First-principles data

At the r2SCAN meta-GGA level, ReIr in P-6m2, no. 187 shows a unit cell volume (Z = 1) of 28.66 Å³ and a volume per atom of 14.33 Å³. At the GGA-PBEsol level, SnPb5C4Ge2 in P3m1 shows a unit-cell volume (12 atoms) of 256.3 Å³. At the SevenNet-l3i5 (machine-learned potential) level, V4Cr3Ru in Pmmm, no. 47 shows a unit-cell volume (8 atoms) of 102.1 Å³ and a volume per atom of 12.76 Å³. According to r2SCAN+U, Y3FeO6 in Cmc21, no. 36 has a cell volume of 533.2 Å³, a number of atoms in the cell of 40 and a volume per atom of 13.33 Å³. According to vdW-DF-cx, erbium dichloride (ErCl2) in P63/mmc, no. 194 has a unit cell volume of 148.0 Å³ and a number of atoms in the cell of 6. According to GGA-PBE, Zn8Se2Te5S in Pm has a cell volume (16 atoms) of 425.4 Å³ and a volume per atom of 26.59 Å³. At the r2SCAN meta-GGA level, Y2CoVN4 in P21/c, no. 14 shows a conventional cell volume (Z = 4) of 383.7 Å³. According to DFT-LDA, ZrAgIn in F-43m, no. 216 has a unit cell volume (Z = 4) of 256.2 Å³. According to HSE06 hybrid DFT, Ca4SiGeO8 in Cmmm, no. 65 has a volume of the unit cell of 311.2 Å³ and a number of formula units Z of 2. According to optB86b-vdW, BiHg3O4I in R3, no. 146 has a volume of the conventional unit cell (hexagonal axes, Z = 3) of 712.0 Å³ and a volume per atom of 26.37 Å³. At the r2SCAN meta-GGA level, Y2ScAg2 in P4/mbm, no. 127 shows a unit cell volume (Z = 2) of 249.1 Å³. At the GGA-PBEsol level, InScAl2O6 in Cm, no. 8 (remark: doubtful: it relaxed to a cell whose proportions differ from the given one's by over 8%) shows a unit-cell volume of 215.3 Å³ and a number of formula units Z of 2.